First-principles data

Calculations on (Al<sub>2</sub>O<sub>3</sub>)<sub>0.701</sub>(La<sub>2</sub>O<sub>3</sub>)<sub>0.168</sub>(HfO<sub>2</sub>)<sub>0.131</sub> glass with r2SCAN+rVV10 (remark: a learned potential made the glass) yield a mass per unit volume of 4.467 g/cm³, a Young's modulus of 128.477 GPa, a cation coordination number (mean) of 5.198, an avg. bond length of 2.023 Å and a per-atom formation energy of -3.380 eV atom⁻¹.
With r2SCAN+rVV10, we obtain for (Nb<sub>2</sub>O<sub>5</sub>)<sub>0.562</sub>(GeO<sub>2</sub>)<sub>0.219</sub>(ZrO<sub>2</sub>)<sub>0.219</sub> glass (remark: a learned potential made the glass) a mass per unit volume of 4.349 g/cm³, a Young's modulus of 72.816 GPa, a cation coordination number (mean) of 5.472, an avg. bond length of 1.957 Å and a per-atom formation energy of -2.792 eV atom⁻¹.
Calculations on Si<sub>0.71</sub>Sr<sub>0.19</sub>La<sub>0.1</sub>O<sub>0.5</sub>N<sub>0.84</sub> glass with r2SCAN+rVV10 (remark: a learned potential made the glass) yield a volumetric mass density of 3.70 g/cm³.
With DFT (r2SCAN), we obtain for CaSc<sub>4</sub>Rh<sub>5</sub> [No. 123] a crystal density of 7.12 g/cm³, a decomposition energy (negative if stable) of -3 meV atom⁻¹, an atomization energy per atom of 5.47 eV atom⁻¹ and a Fermi-level density of states of 0.28 per eV per atom.
With r2SCAN+U+rVV10, we obtain for Mn<sub>2</sub>Si<sub>4</sub>O<sub>11</sub> [No. 2] a crystal density of 2.86 g/cm³ and a decomposition energy (negative if stable) of 122 meV atom⁻¹.
Calculations on MgCdZn<sub>2</sub> [No. 139] with DFT (r2SCAN) yield a crystal density of 6.311 g/cm³, a mean nearest-neighbor separation of 2.895 Å, a lattice parameter a of 4.204 Å, a c of 7.962 Å and a ⟨d⟩ from the Cd site to its 12 NNs of 2.921 Å.
With r2SCAN+rVV10, we obtain for NbMoInB2 [Cmcm] a crystal density of 7.84 g/cm³, a decomposition energy (negative if stable) of 28 meV atom⁻¹, an atomization energy per atom of 6.14 eV atom⁻¹ and a Fermi-level density of states of 0.35 per eV per atom.
Calculations on Hf6(CN2)C2N3 [P-3m1] with DFT (r2SCAN) yield a crystal density of 11.75 g/cm³, a decomposition energy (negative if stable) of 222 meV atom⁻¹, an atomization energy per atom of 7.45 eV atom⁻¹ and a Fermi-level density of states of 0.26 per eV per atom.
With DFT (r2SCAN), we obtain for CsBaTa<sub>2</sub>O<sub>6</sub>F [No. 123] a crystal density of 6.92 g/cm³, a decomposition energy (negative if stable) of -5 meV atom⁻¹ and an atomization energy per atom of 6.52 eV atom⁻¹.
With DFT (r2SCAN), we obtain for YThO<sub>3</sub>I [No. 164] a crystal density of 7.01 g/cm³, a decomposition energy (negative if stable) of 45 meV atom⁻¹ and an atomization energy per atom of 6.86 eV atom⁻¹.
With DFT (r2SCAN), we obtain for CaCuP4O12 [C2/c] a crystal density of 3.06 g/cm³, a decomposition energy (negative if stable) of 12 meV atom⁻¹ and an atomization energy per atom of 5.31 eV atom⁻¹.
With DFT (r2SCAN), we obtain for Ag<sub>16</sub>Hg<sub>8</sub>CrSi<sub>7</sub>O<sub>32</sub> [No. 1] a crystal density of 7.40 g/cm³, a decomposition energy (negative if stable) of 78 meV atom⁻¹ and an atomization energy per atom of 3.95 eV atom⁻¹.